{"compound": "Mn₂AsBr", "space_group": "P3m1, trigonal", "method": "LDA", "remark": "doubtful: it relaxed to a cell whose proportions differ from the given one's by over 8%", "unit cell volume (Z = 1) [Å³]": 70.43, "volume per atom [Å³]": 17.61}
{"compound": "Ba₂Ag₂IBr₅", "space_group": "Cm, monoclinic", "method": "PET-OMat-S (machine-learned potential)", "unit cell volume [Å³]": 734.5, "number of atoms in the cell": 20}
{"compound": "Hf₂ZrVO₈", "space_group": "Cmmm, orthorhombic", "method": "PBEsol", "unit cell volume (Z = 2) [Å³]": 283.0, "volume per atom [Å³]": 11.79}
{"compound": "USb₂", "space_group": "P4/nmm, tetragonal", "method": "r2SCAN", "remark": "not the ground state", "unit cell volume [Å³]": 167.4, "number of formula units Z": 2}